HgAl<sub>2</sub>SiSb<sub>4</sub> (I-42m), temperature: 300 by Boltzmann equation in PET-MAD, on a structure that the potential relaxed and DFT didn't → fractional contribution of the wave-like channel to κ<sub>ph</sub> at T = 300 K from the BTE using a machine-learning potential (MLP) 0.93 %, four-phonon scattering fraction for heat-carrying phonons at 300 K (BTE, MLIP) 17.2 %, phonon mean free path at which the normalized cumulative κ<sub>L</sub> reaches 0.5 (BTE with an MLFF, T = 300 K) 135.0 nm, lattice thermal conductivity κ<sub>a</sub> at 300 K (Boltzmann transport, ML potential) 6.48 W m-1 K-1, b-axis lattice thermal conductivity at 300 K (machine-learned interatomic potential, phonon BTE) 6.48 W m-1 K-1, lattice thermal conductivity along the c axis at 300 K (BTE, MLIP) 5.43 W m-1 K-1
BeGaBSe<sub>4</sub> (I-4), temperature: 300 by Boltzmann equation in PET-MAD, on a structure that the potential relaxed and DFT didn't → fractional contribution of the wave-like channel to κ<sub>ph</sub> at T = 300 K from the BTE using a machine-learning potential (MLP) 0.32 %, four-phonon scattering fraction for heat-carrying phonons at 300 K (BTE, MLIP) 3.3 %, phonon mean free path at which the normalized cumulative κ<sub>L</sub> reaches 0.5 (BTE with an MLFF, T = 300 K) 125.4 nm, lattice thermal conductivity κ<sub>a</sub> at 300 K (Boltzmann transport, ML potential) 13.53 W m-1 K-1, b-axis lattice thermal conductivity at 300 K (machine-learned interatomic potential, phonon BTE) 13.53 W m-1 K-1, lattice thermal conductivity along the c axis at 300 K (BTE, MLIP) 18.06 W m-1 K-1
K2Ba4Mg3Ge4S16 (I-42d), temperature: 300 by Boltzmann equation in PET-MAD, on a structure that the potential relaxed and DFT didn't → fractional contribution of the wave-like channel to κ<sub>ph</sub> at T = 300 K from the BTE using a machine-learning potential (MLP) 19.18 %, four-phonon scattering fraction for heat-carrying phonons at 300 K (BTE, MLIP) 5.2 %, phonon mean free path at which the normalized cumulative κ<sub>L</sub> reaches 0.5 (BTE with an MLFF, T = 300 K) 53.4 nm, lattice thermal conductivity κ<sub>a</sub> at 300 K (Boltzmann transport, ML potential) 1.08 W m-1 K-1, b-axis lattice thermal conductivity at 300 K (machine-learned interatomic potential, phonon BTE) 1.08 W m-1 K-1, lattice thermal conductivity along the c axis at 300 K (BTE, MLIP) 1.01 W m-1 K-1